When CuGaSiP2S [P31] is calculated with TASK, the computed offset of the lowest direct gap above the band gap from the TASK meta-GGA is 0.28 eV.

We ran TASK on NaNb$_2$RbSe$_4$ [P6$_3$/mmc] and found that its computed offset of the lowest direct gap above the band gap from the TASK meta-GGA is 0.22 eV.